Sr2Ni2Cu (space group R-3m) by r2SCAN+rVV10 → real permittivity ε′ at 633 nm -3.8, imaginary part of the dielectric function at 633 nm 8.9
Sr2EuSe3 (space group P-3m1) by r2SCAN+rVV10 → real permittivity ε′ at 633 nm 5.3, imaginary part of the dielectric function at 633 nm 0.80
LaNi3Ga (space group Imma) by r²SCAN → real permittivity ε′ at 633 nm -9.0, imaginary part of the dielectric function at 633 nm 20